Computed values

compound & space group & theory & result \\
\hline
Na15SnGe8P & Cmcm & r2SCAN meta-GGA & Bader partial charge averaged over Na sites 0.79 e; Bader partial charge averaged over Sn sites -2.65 e; Bader partial charge averaged over Ge sites -0.86 e; Bader partial charge averaged over P sites -2.23 e \\
Cs3TlTe4 & Immm, No. 71 & r2SCAN+rVV10 & Bader partial charge averaged over Cs sites 0.77 e; Bader partial charge averaged over Tl sites 0.36 e; Bader partial charge averaged over Te sites -0.67 e \\
Ba2GdTaO6 & C2/m & r2SCAN meta-GGA & Bader partial charge averaged over Ba sites 1.58 e; Bader partial charge averaged over Gd sites 2.12 e; Bader partial charge averaged over Ta sites 3.00 e; Bader partial charge averaged over O sites -1.38 e \\
MgIr4Ga3 & P4/mmm, No. 123 & r2SCAN meta-GGA & Bader partial charge averaged over Mg sites 1.64 e; Bader partial charge averaged over Ir sites -1.05 e; Bader partial charge averaged over Ga sites 0.86 e \\
Sc6RuGa5 & Cmmm, No. 65 & r2SCAN meta-GGA & Bader partial charge averaged over Sc sites 1.43 e; Bader partial charge averaged over Ru sites -1.88 e; Bader partial charge averaged over Ga sites -1.34 e \\
Pd4AgAu5 & P4/mmm & r2SCAN meta-GGA & Bader partial charge averaged over Pd sites 0.10 e; Bader partial charge averaged over Ag sites 0.28 e; Bader partial charge averaged over Au sites -0.13 e \\
La2Pd3PtSi4 & P-4m2 & r2SCAN meta-GGA & Bader partial charge averaged over La sites 1.60 e; Bader partial charge averaged over Pd sites -1.02 e; Bader partial charge averaged over Pt sites -1.34 e; Bader partial charge averaged over Si sites 0.30 e \\
C20H18N4NiO6 & P-1, No. 2 & r2SCAN+rVV10 & Bader partial charge averaged over N sites -0.83 e; Bader partial charge averaged over H sites 0.25 e; Bader partial charge averaged over Ni sites 1.37 e; Bader partial charge averaged over C sites 0.25 e; Bader partial charge averaged over O sites -1.25 e \\
ZrPd5Pt6 & Immm, No. 71 & r2SCAN meta-GGA & Bader partial charge averaged over Zr sites 1.93 e; Bader partial charge averaged over Pd sites 0.02 e; Bader partial charge averaged over Pt sites -0.34 e \\
Ti4TaNb2 & P-1 & r2SCAN meta-GGA & Bader partial charge averaged over Ti sites 0.57 e; Bader partial charge averaged over Ta sites -0.95 e; Bader partial charge averaged over Nb sites -0.66 e \\
C18H26N2Se2Sn & C2, No. 5 & r2SCAN+rVV10 & Bader partial charge averaged over N sites -1.33 e; Bader partial charge averaged over H sites 0.03 e; Bader partial charge averaged over Sn sites 1.46 e; Bader partial charge averaged over C sites 0.06 e; Bader partial charge averaged over Se sites -0.24 e \\
LiFePuO6 & P4_2nm, No. 102 & r2SCAN+U & Bader partial charge averaged over Li sites 0.91 e; Bader partial charge averaged over Fe sites 1.97 e; Bader partial charge averaged over Pu sites 2.79 e; Bader partial charge averaged over O sites -0.94 e \\
Cs3Pm2HoS6 & C2/m, No. 12 & r2SCAN+rVV10 & Bader partial charge averaged over Cs sites 0.79 e; Bader partial charge averaged over Pm sites 1.96 e; Bader partial charge averaged over Ho sites 1.98 e; Bader partial charge averaged over S sites -1.38 e \\
Bi24V2O41 & P222, No. 16 & r2SCAN meta-GGA & Bader partial charge averaged over Bi sites 1.89 e; Bader partial charge averaged over V sites 2.21 e; Bader partial charge averaged over O sites -1.22 e \\
CaLa2Co9 & R-3m, No. 166 & r2SCAN meta-GGA & Bader partial charge averaged over Ca sites 1.34 e; Bader partial charge averaged over La sites 1.12 e; Bader partial charge averaged over Co sites -0.40 e \\
LaCoIn2 & Cmcm & r2SCAN meta-GGA & Bader partial charge averaged over La sites 1.14 e; Bader partial charge averaged over Co sites -0.68 e; Bader partial charge averaged over In sites -0.23 e \\